At the r2SCAN level, InCu2BS4 in I-4 shows a hole Fröhlich polaron binding energy of 25 meV and a Fröhlich polaron binding energy Ep (electron) of 11 meV.